First-principles data

According to r²SCAN+rVV10 with HSE06 band edges, Mo0.75W0.25Se2 on WSe2 (remark: this method failed a lab check: barrier for holes) has a VBM of WSe2 relative to Mo0.75W0.25Se2 of 0.272 eV.
At the r²SCAN+rVV10 with HSE06 band edges level, arsenene on BiI3 (remark: this method failed a lab check: barrier for holes) shows a VBM of BiI3 relative to arsenene of -1.13 eV.
According to r²SCAN+rVV10 with HSE06 band edges, the 2D heterostructure In2Se3-oct/Sb2Te2Se (remark: unreliable, as it has next to no gap; this method failed a lab check: barrier for holes) has a VBM of Sb2Te2Se relative to In2Se3-oct of 0.902 eV.
According to r²SCAN+rVV10 with HSE06 band edges, the 2D heterostructure PtSe2/MoTeS (remark: this method failed a lab check: barrier for holes) has a VBM of MoTeS relative to PtSe2 of -0.337 eV.
According to r²SCAN+rVV10 with HSE06 band edges, the 2D heterostructure GaS/InSe (remark: this method failed a lab check: barrier for holes) has a VBM of InSe relative to GaS of 0.383 eV.
According to r²SCAN+rVV10 with HSE06 band edges, the 2D heterostructure MoTeS/Bi2Te2S (remark: this method failed a lab check: barrier for holes) has a VBM of Bi2Te2S relative to MoTeS of 0.537 eV.
According to r²SCAN+rVV10 with HSE06 band edges, the 2D heterostructure PtSeTe/HfS2 (remark: unreliable, as it has next to no gap; this method failed a lab check: barrier for holes) has a VBM of HfS2 relative to PtSeTe of -1.89 eV.
At the r²SCAN+rVV10 with HSE06 band edges level, MoSeTe on Mo0.5W0.5S2 (remark: this method failed a lab check: barrier for holes) shows a VBM of Mo0.5W0.5S2 relative to MoSeTe of -1.014 eV.
At the r²SCAN+rVV10 with HSE06 band edges level, InSe on WS2 (remark: this method failed a lab check: barrier for holes) shows a VBM of WS2 relative to InSe of 0.580 eV.
At the r²SCAN+rVV10 with HSE06 band edges level, the 2D heterostructure GaSe/PtO2 (remark: this method failed a lab check: barrier for holes) shows a VBM of PtO2 relative to GaSe of -1.795 eV.
According to r²SCAN+rVV10 with HSE06 band edges, MoTeS on Mo0.25W0.75Te2 (remark: unreliable, as it has next to no gap; this method failed a lab check: barrier for holes) has a VBM of Mo0.25W0.75Te2 relative to MoTeS of 1.25 eV.
According to r²SCAN+rVV10 with HSE06 band edges, the 2D heterostructure WSi2N4/GaTe (remark: this method failed a lab check: barrier for holes) has a VBM of GaTe relative to WSi2N4 of 0.0853 eV.
At the r²SCAN+rVV10 with HSE06 band edges level, WS2 on In2Se3-tet (remark: this method failed a lab check: barrier for holes) shows a VBM of In2Se3-tet relative to WS2 of 0.371 eV.